Simulation summary

At the r2SCAN with spin–orbit coupling level, holes in rhombohedral BaZr(BO3)2 (R-3c, no. 167) shows a Seebeck coefficient at 900 K (doping 1e+18 per cm³) of 779 μV/K, a Seebeck coefficient at 900 K (doping 1e+19 per cm³) of 581 μV/K, a Seebeck coefficient at 900 K (doping 1e+20 per cm³) of 383 μV/K and a Seebeck coefficient at 900 K (doping 1e+21 per cm³) of 191 μV/K. According to HSE06 with spin–orbit coupling, holes in palmierite-type Ba3Nb2O8 has a Seebeck coefficient at 900 K (doping 1e+18 per cm³) of 865 μV/K, a Seebeck coefficient at 900 K (doping 1e+19 per cm³) of 667 μV/K, a Seebeck coefficient at 900 K (doping 1e+20 per cm³) of 468 μV/K and a Seebeck coefficient at 900 K (doping 1e+21 per cm³) of 270 μV/K. According to r2SCAN with spin–orbit coupling, holes in monoclinic RbLiMoO4 (Cc, no. 9) (remark: The holes are so heavy that they may hop rather than move in bands, which the calculation assumes) has a Seebeck coefficient at 900 K (doping 1e+18 per cm³) of 878 μV/K, a Seebeck coefficient at 900 K (doping 1e+19 per cm³) of 680 μV/K, a Seebeck coefficient at 900 K (doping 1e+20 per cm³) of 482 μV/K and a Seebeck coefficient at 900 K (doping 1e+21 per cm³) of 284 μV/K. At the HSE06 with spin–orbit coupling level, n-type carriers in cubic BiIrSe (P213, no. 198) shows a Seebeck coefficient at 900 K (doping 1e+18 per cm³) of -498 μV/K, a Seebeck coefficient at 900 K (doping 1e+19 per cm³) of -516 μV/K, a Seebeck coefficient at 900 K (doping 1e+20 per cm³) of -327 μV/K and a Seebeck coefficient at 900 K (doping 1e+21 per cm³) of -163 μV/K. At the r2SCAN with spin–orbit coupling level, n-type carriers in tetragonal Zr2Ni2GaBi (I-42d, no. 122) (remark: The undoped crystal's own electrons and holes change the coefficient by 10 μV/K or more up to 10¹⁸ per cm³ at 600 K and up to 10¹⁹ at 900 K, and the second set's often at heavier doping and lower temperature too. Those values hang on the gap, and on giving electrons and holes the same relaxation time. HSE06 gives these bands a gap of 0.60 eV) shows a Seebeck coefficient at 900 K (doping 1e+18 per cm³) of -219 μV/K, a Seebeck coefficient at 900 K (doping 1e+19 per cm³) of -331 μV/K, a Seebeck coefficient at 900 K (doping 1e+20 per cm³) of -311 μV/K and a Seebeck coefficient at 900 K (doping 1e+21 per cm³) of -137 μV/K. According to r2SCAN with spin–orbit coupling, n-type carriers in monoclinic HfSi2O6 (C2/c, no. 15) (remark: The electrons are so heavy that they may hop rather than move in bands, which the calculation assumes) has a Seebeck coefficient at 900 K (doping 1e+18 per cm³) of -835 μV/K, a Seebeck coefficient at 900 K (doping 1e+19 per cm³) of -636 μV/K, a Seebeck coefficient at 900 K (doping 1e+20 per cm³) of -438 μV/K and a Seebeck coefficient at 900 K (doping 1e+21 per cm³) of -238 μV/K. At the HSE06 with spin–orbit coupling level, n-type carriers in triclinic AuSeO3 (P-1, no. 2) shows a Seebeck coefficient at 900 K (doping 1e+18 per cm³) of -787 μV/K, a Seebeck coefficient at 900 K (doping 1e+19 per cm³) of -589 μV/K, a Seebeck coefficient at 900 K (doping 1e+20 per cm³) of -390 μV/K and a Seebeck coefficient at 900 K (doping 1e+21 per cm³) of -192 μV/K. According to r2SCAN with spin–orbit coupling, holes in rhombohedral ZnPtO3 (R-3, no. 148) has a Seebeck coefficient at 900 K (doping 1e+18 per cm³) of 838 μV/K, a Seebeck coefficient at 900 K (doping 1e+19 per cm³) of 640 μV/K, a Seebeck coefficient at 900 K (doping 1e+20 per cm³) of 442 μV/K and a Seebeck coefficient at 900 K (doping 1e+21 per cm³) of 243 μV/K. At the HSE06 with spin–orbit coupling level, n-type carriers in monoclinic Y2MgZrO6 (P21/c, no. 14) shows a Seebeck coefficient at 900 K (doping 1e+18 per cm³) of -705 μV/K, a Seebeck coefficient at 900 K (doping 1e+19 per cm³) of -507 μV/K, a Seebeck coefficient at 900 K (doping 1e+20 per cm³) of -312 μV/K and a Seebeck coefficient at 900 K (doping 1e+21 per cm³) of -143 μV/K. According to r2SCAN with spin–orbit coupling, holes in orthorhombic K2SnO2 (P212121, no. 19) has a Seebeck coefficient at 900 K (doping 1e+18 per cm³) of 726 μV/K, a Seebeck coefficient at 900 K (doping 1e+19 per cm³) of 527 μV/K, a Seebeck coefficient at 900 K (doping 1e+20 per cm³) of 330 μV/K and a Seebeck coefficient at 900 K (doping 1e+21 per cm³) of 143 μV/K. At the HSE06 with spin–orbit coupling level, electrons in cubic perovskite CsYbF3 (Pm-3m) shows a Seebeck coefficient at 900 K (doping 1e+18 per cm³) of -516 μV/K, a Seebeck coefficient at 900 K (doping 1e+19 per cm³) of -333 μV/K and a Seebeck coefficient at 900 K (doping 1e+20 per cm³) of -151 μV/K. At the HSE06 with spin–orbit coupling level, n-type carriers in rhombohedral ZrNb3O6 (R-3, no. 148) shows a Seebeck coefficient at 900 K (doping 1e+18 per cm³) of -760 μV/K, a Seebeck coefficient at 900 K (doping 1e+19 per cm³) of -562 μV/K, a Seebeck coefficient at 900 K (doping 1e+20 per cm³) of -363 μV/K and a Seebeck coefficient at 900 K (doping 1e+21 per cm³) of -155 μV/K. According to HSE06 with spin–orbit coupling, holes in Ba2TeSe (Pmmn) has a Seebeck coefficient at 900 K (doping 1e+18 per cm³) of 671 μV/K, a Seebeck coefficient at 900 K (doping 1e+19 per cm³) of 473 μV/K, a Seebeck coefficient at 900 K (doping 1e+20 per cm³) of 283 μV/K and a Seebeck coefficient at 900 K (doping 1e+21 per cm³) of 121 μV/K. According to r2SCAN with spin–orbit coupling, holes in low-temperature monoclinic BiPO4 has a Seebeck coefficient at 900 K (doping 1e+18 per cm³) of 810 μV/K, a Seebeck coefficient at 900 K (doping 1e+19 per cm³) of 612 μV/K, a Seebeck coefficient at 900 K (doping 1e+20 per cm³) of 414 μV/K and a Seebeck coefficient at 900 K (doping 1e+21 per cm³) of 222 μV/K. According to r2SCAN with spin–orbit coupling, n-type carriers in monoclinic NbSb2 (C2/m, no. 12) (remark: The undoped crystal's own electrons and holes change the coefficient by 10 μV/K or more up to 10²⁰ per cm³ at 300 K, up to 10²⁰ at 600 K and up to 10²¹ at 900 K, and the second set's often at heavier doping and lower temperature too. Those values hang on the overlap, and on giving electrons and holes the same relaxation time. HSE06 gives these bands no gap) has a Seebeck coefficient at 900 K (doping 1e+18 per cm³) of -20 μV/K, a Seebeck coefficient at 900 K (doping 1e+19 per cm³) of -20 μV/K, a Seebeck coefficient at 900 K (doping 1e+20 per cm³) of -29 μV/K and a Seebeck coefficient at 900 K (doping 1e+21 per cm³) of -57 μV/K. At the r2SCAN with spin–orbit coupling level, n-type carriers in double perovskite Ba2LuSbO6 shows a Seebeck coefficient at 900 K (doping 1e+18 per cm³) of -514 μV/K, a Seebeck coefficient at 900 K (doping 1e+19 per cm³) of -319 μV/K and a Seebeck coefficient at 900 K (doping 1e+20 per cm³) of -145 μV/K. According to r2SCAN with spin–orbit coupling, holes in monoclinic YMoN3 (C2/c, no. 15) has a Seebeck coefficient at 900 K (doping 1e+18 per cm³) of 742 μV/K, a Seebeck coefficient at 900 K (doping 1e+19 per cm³) of 544 μV/K, a Seebeck coefficient at 900 K (doping 1e+20 per cm³) of 350 μV/K and a Seebeck coefficient at 900 K (doping 1e+21 per cm³) of 184 μV/K. At the HSE06 with spin–orbit coupling level, n-type carriers in orthorhombic LaYO3 (Imma, no. 74) shows a Seebeck coefficient at 900 K (doping 1e+18 per cm³) of -621 μV/K, a Seebeck coefficient at 900 K (doping 1e+19 per cm³) of -423 μV/K, a Seebeck coefficient at 900 K (doping 1e+20 per cm³) of -234 μV/K and a Seebeck coefficient at 900 K (doping 1e+21 per cm³) of -103 μV/K. According to HSE06 with spin–orbit coupling, holes in Sr3Ag2Sc2O5S2 (I4/mmm) has a Seebeck coefficient at 900 K (doping 1e+18 per cm³) of 710 μV/K, a Seebeck coefficient at 900 K (doping 1e+19 per cm³) of 512 μV/K, a Seebeck coefficient at 900 K (doping 1e+20 per cm³) of 314 μV/K and a Seebeck coefficient at 900 K (doping 1e+21 per cm³) of 119 μV/K. At the HSE06 with spin–orbit coupling level, n-type carriers in orthorhombic Ag5PS4Cl2 (Amm2, no. 38) shows a Seebeck coefficient at 900 K (doping 1e+18 per cm³) of -469 μV/K, a Seebeck coefficient at 900 K (doping 1e+19 per cm³) of -275 μV/K and a Seebeck coefficient at 900 K (doping 1e+20 per cm³) of -109 μV/K. At the r2SCAN with spin–orbit coupling level, electrons in CaNbO2N (Pmc21) shows a Seebeck coefficient at 900 K (doping 1e+18 per cm³) of -778 μV/K, a Seebeck coefficient at 900 K (doping 1e+19 per cm³) of -580 μV/K, a Seebeck coefficient at 900 K (doping 1e+20 per cm³) of -382 μV/K and a Seebeck coefficient at 900 K (doping 1e+21 per cm³) of -185 μV/K. According to HSE06 with spin–orbit coupling, holes in hexagonal NaNbO2 (P63/mmc, no. 194) has a Seebeck coefficient at 900 K (doping 1e+18 per cm³) of 603 μV/K, a Seebeck coefficient at 900 K (doping 1e+19 per cm³) of 405 μV/K, a Seebeck coefficient at 900 K (doping 1e+20 per cm³) of 216 μV/K and a Seebeck coefficient at 900 K (doping 1e+21 per cm³) of 84 μV/K. According to HSE06 with spin–orbit coupling, n-type carriers in orthorhombic Au2O(SeO3)2 (Pba2, no. 32) has a Seebeck coefficient at 900 K (doping 1e+18 per cm³) of -665 μV/K, a Seebeck coefficient at 900 K (doping 1e+19 per cm³) of -468 μV/K, a Seebeck coefficient at 900 K (doping 1e+20 per cm³) of -275 μV/K and a Seebeck coefficient at 900 K (doping 1e+21 per cm³) of -113 μV/K. At the r2SCAN with spin–orbit coupling level, holes in alpha-Zn2V2O7 (C2/c) shows a Seebeck coefficient at 900 K (doping 1e+18 per cm³) of 758 μV/K, a Seebeck coefficient at 900 K (doping 1e+19 per cm³) of 560 μV/K, a Seebeck coefficient at 900 K (doping 1e+20 per cm³) of 362 μV/K and a Seebeck coefficient at 900 K (doping 1e+21 per cm³) of 164 μV/K.